Formula  Symmetry  Functional  Average volume per atom [A^3/atom]
cubic Cd7PbTe8  F-43m  r²SCAN+rVV10  36